* W2MoTe6 (P-62m): r2SCAN+D4 total spin moment 0.00 μB/formula unit
* rhombohedral RuCuBi2O6 (R3): HISS (remark: not the ground state) total magnetic moment 3.0 μB per formula unit
* tetragonal NaMnRuF6 (P42nm): r2SCANh magnetic moment per formula unit 0.00 μB
* hexagonal LaMgAg (P-62m): revTPSS net magnetic moment 0.00 μB/formula unit
* rhombohedral Fe15ScO24 (R-3): r2SCAN+U total magnetic moment 5.00 μB/formula unit
* monoclinic Ca2PtRuO6 (C2/m): DFT (r2SCAN) magnetic moment 0.00 μB/formula unit
* orthorhombic Cu2Mn2GeTe4 (Fmm2): DFT (r2SCAN) total magnetic moment per formula unit 0.00 μB
* tetragonal Sc3Co2Zn (P4/mmm): hybrid DFT (HSE06) (remark: other calculations of this phase find no net moment) total magnetic moment per formula unit 0.71 μB